According to MACE-MPA-0+D3(BJ) (machine-learned potential), Ac₄O₄Br₃Cl (I4mm) has a unit cell volume of 517.3 Å³ and a number of formula units Z of 2.
At the r²SCAN+rVV10 level, CsKO₂H₂ (P2₁) shows a unit cell volume of 189.5 Å³ and a number of formula units Z of 2.